First-principles data

DFT (r2SCAN) gives Li2MgS4Sn (space group I-42m) an effective mass of electrons of 0.37 m_e.
hybrid DFT (HSE06) predicts that H5O8P2Rb (space group C2/c) has a calculated direct gap Eg^dir of 7.62 eV and a calculated band gap with SOC of 7.62 eV.
DFT (r2SCAN) gives Pt2Si2Th (space group P4/nmm) a Th 6d electron count per atom (filled states) of 2.9, a band center ε_6d − EF of occupied Th states of -3.14 eV, a Th 5f electron count per atom (filled states) of 0.6, a band center ε_5f − EF of occupied Th states of -2.28 eV, a Pt 5d electron count per atom (filled states) of 8.9 and a band center ε_5d − EF of occupied Pt states of -4.55 eV.
DFT (r2SCAN) gives ScHf2Co9 (space group R-3m) a scandium electric field gradient (Vzz) of 2.90 ×10²¹ V/m², a (Vxx − Vyy)/Vzz at the Sc site of 0.00, an absolute value of the nuclear quadrupole coupling constant of scandium of 15.5 MHz, a highest nuclear quadrupole resonance frequency of scandium of 3.31 MHz, a hafnium electric field gradient (Vzz) of 7.31 ×10²¹ V/m² and a (Vxx − Vyy)/Vzz at the Hf site of 0.00.
DFT (PBEsol) predicts that YbNiC2 (space group Amm2) has an atomic volume of 12 Å3/atom.
r²SCAN+rVV10 with HSE06 band edges predicts that Cr(110) deposited on polar orthorhombic hafnia-structured ZrO2(100) has an n-type Schottky barrier height of 1.28 eV.
r²SCAN+rVV10 gives HfS4Sr2 (space group P2_1/m) a formation energy of -2.1 eV per atom.
DFT (r2SCAN) gives B2CaNi3 (space group P6_422) a real dielectric function ε1(633 nm) of 1.2 and an optical dielectric constant (imaginary part, 633 nm) of 22.
DFT (r2SCAN) gives DyPd2Ga (space group Pnma) a density of states at the Fermi energy of 0.54 per eV per atom.
r²SCAN+rVV10 predicts that Bi4Pd3PtSr2 (space group P-4m2) has a real dielectric function ε1(633 nm) of -4.7 and an optical dielectric constant (imaginary part, 633 nm) of 9.1.
DFT (r2SCAN) predicts that KO5Sr2Ta (space group I4/mcm) has a net spin moment of 0.0 μ_B/atom.
DFT (PBEsol) predicts that Al7NP3As3 (space group R3m) has an atomic volume of 20 Å3/atom.
r²SCAN+rVV10 predicts that C15H21NO2 (space group P-1) has a calculated bandgap energy of 4.7 eV.
r²SCAN+rVV10 gives C10H8N2O3S (space group P-1) an electron density-of-states effective mass of 5.7 m_e, an effective density of states in the conduction band at 300 K of 3.5e+20 per cm³, an energy difference between the first and second conduction bands of 0.10 eV, a hole effective mass mh* of 7.1 m_e, an effective hole mass for density of states calculations of 9.0 m_e and a valence band effective density of states Nv at 300 K of 6.7e+20 per cm³.
RPBE gives the (131) surface of PrNiGe2 (space group Cmcm) a DFT-RPBE adsorption energy E_ads of C of 3.12 eV.
r²SCAN+U gives Li3O10P2V2 (space group P-1) a minimum phosphorus–oxygen bond distance d_min of 1.53 Å, a minimum vanadium–oxygen bond distance d_min of 1.80 Å and a minimum lithium–oxygen bond distance d_min of 1.97 Å.
DFT (r2SCAN) predicts that a (10-11) slab of Laves phase Fe3GeU2 (outermost layer a half layer of UFe, subsurface Ge) has a vacuum work function of 3.5 eV.
DFT (r2SCAN) predicts that a (110) slab of hawleyite (CdS) (outermost layer CdS, subsurface CdS) has an out-of-plane displacement of outer cadmium atoms (positive away from the slab centre) of -0.46 Å and an out-of-plane displacement of outer sulfur atoms (positive away from the slab centre) of 0.15 Å.
r²SCAN shifted to the HSE06 gap + spin-orbit coupling predicts that AuO8P2Pa (space group C2/m) has a RI (long-wavelength limit) of 1.71, an ε_inf of 2.93, a 589 nm refractive index of 1.76, a birefringence Δn at long wavelengths of 0.043, a Δn at 589 nm of 0.069 and a lowest photon energy with direct absorption coefficient α_dir ≥ 1 μm⁻¹ of 2.70 eV.
r²SCAN+U gives FeLiO6Pm2 (space group R-3) an energy offset ΔE to the next same-spin valence band of 0.19 eV.
DFT (r2SCAN) gives Cl2F5K3Zn2 (space group I4/mmm) an effective mass of electrons of 0.50 m_e.
r²SCAN+rVV10 gives C6H9NO7S (space group P-1) a formation energy of -0.5 eV per atom.
LAK predicts that AlCTi2 MAX phase (space group P6_3/mmc) has a length of lattice vector a of 3.070 Å and a unit-cell edge length c of 13.776 Å. In the lab, AlCTi2 (P63/mmc) shows a = 3.04, c = 13.6 Å (MAX phase).
r²SCAN+rVV10 predicts that Fm-3m CoSi2(110) on P63/mmc MoTe2(0001) has a shortest nearest-neighbor distance across the interface of 2.51 Å and an interface dipole potential step ΔV of 0.700 eV.